First-principles data

MACE-MPA-0 (machine-learned potential) run on In5P4Sb (Imm2, orthorhombic), -2.4% (100) biaxial strain finished: lowest optical phonon frequency at Γ (imaginary shown as negative) = 41.76 cm-1
PBEsol run on Pt3Cu2 (R-3m, rhombohedral) finished: lowest optical phonon frequency at Γ (imaginary shown as negative) = 46.45 cm-1